DFT results

Within r2SCAN+rVV10, Fm-3m lanthanum (111) grown on Fm-3m ceria (111) is found to have a shortest distance across of 2.60 Å and an interface dipole of -1.07 eV.
intermetallic NbPd6Cu (P4/mmm) was studied in DFT-r2SCAN, where its shear modulus equals 68.1 GPa, its Young's modulus equals 183 GPa, its Poisson ratio equals 0.34, its density equals 11.2 g/cm³, its hydrostatic bulk modulus equals 193 GPa and its universal anisotropy index equals 1.5.